r²SCAN+rVV10 with HSE06 band edges run on tetragonal BaMgBiF (barium magnesium bismuth fluoride) (P4/nmm), fluorine on the bismuth site (remark: further charges may be stable) finished: (2+/+) CTL below the CBM = 1.16 eV, (+/0) CTL above the VBM = 0.74 eV, (+/0) CTL below the CBM = 0.76 eV
r²SCAN with HSE06 band edges run on baddeleyite-type NbON (P21/c), interstitial H finished: (+/0) CTL below the CBM = 0.02 eV, (0/−) CTL above the VBM = 2.75 eV, (0/−) CTL below the CBM = 0.01 eV
r²SCAN with HSE06 band edges run on monoclinic ordered Zr0.5Ti0.5O2 (P2/c), iron replacing zirconium (remark: further charges may be stable) finished: (4+/3+) CTL below the CBM = 4.06 eV, (3+/+) CTL above the VBM = 1.10 eV, (3+/+) CTL below the CBM = 3.65 eV, (+/0) CTL above the VBM = 1.20 eV, (+/0) CTL below the CBM = 3.55 eV
DD-RSH-CAM run on wurtzite AlSb (P63mc), Sb on Al's site finished: (2+/+) CTL below the CBM = 1.22 eV, (+/0) CTL above the VBM = 0.86 eV, (+/0) CTL below the CBM = 0.83 eV
r²SCAN with HSE06 band edges run on orthorhombic Mg2InSbN4 (Pmn2_1), indium on the antimony site finished: (4+/3+) CTL below the CBM = 2.21 eV, (3+/2+) CTL above the VBM = 0.15 eV, (3+/2+) CTL below the CBM = 2.09 eV, (−/2−) CTL above the VBM = 1.62 eV, (−/2−) CTL below the CBM = 0.62 eV
r²SCAN with HSE06 band edges run on orthorhombic ZnGaAlO4 (zinc gallium aluminum oxide) (Imma), nitrogen replacing oxygen, Wyckoff 8i, at 0.23 0.25 0.02 in direct coordinates finished: (3+/2+) CTL below the CBM = 4.81 eV, (0/−) CTL above the VBM = 2.18 eV, (0/−) CTL below the CBM = 2.92 eV
r²SCAN+rVV10 with HSE06 band edges run on monoclinic TiSnO3 (titanium tin oxide) (P2_1/m), nitrogen replacing oxygen, site multiplicity 2, Wyckoff letter e, coordinates 0.31 0.25 0.39 (remark: further charges may be stable) finished: (3+/2+) CTL below the CBM = 3.00 eV, (2+/+) CTL above the VBM = 0.23 eV, (2+/+) CTL below the CBM = 2.85 eV, (+/−) CTL above the VBM = 0.74 eV, (+/−) CTL below the CBM = 2.35 eV
r²SCAN with HSE06 band edges run on rutile SnO2 (P4_2/mnm), copper interstitial defect finished: (3+/2+) CTL below the CBM = 2.54 eV, (2+/+) CTL above the VBM = 2.19 eV, (2+/+) CTL below the CBM = 0.65 eV, (+/0) CTL below the CBM = 0.02 eV
r²SCAN with HSE06 band edges run on triclinic ordered Hf0.5Ti0.5O2 (P-1), fluorine replacing oxygen, Wyckoff 2i, at 0.22 0.08 0.88 in direct coordinates finished: (+/0) CTL below the CBM = 1.01 eV